First-principles data

AlPtY<sub>2</sub> [Amm2, #38] | DFT-r2SCAN | ρ: 7.08 g/cm^3 | E<sub>coh</sub> per atom: 5.27 eV atom⁻¹ | D(E<sub>F</sub>): 1.05 per eV per atom
Al<sub>7</sub>Co<sub>2</sub>Ru<sub>2</sub> [C2/m, #12] | DFT-r2SCAN | ρ: 5.565 g/cm^3 | average nearest-neighbor distance ⟨d<sub>NN</sub>⟩: 2.425 angstrom | length of lattice vector a: 6.331 angstrom | b-axis lattice constant: 7.473 angstrom | lattice constant c: 6.600 angstrom | cell angle beta (conventional cell): 103.5 deg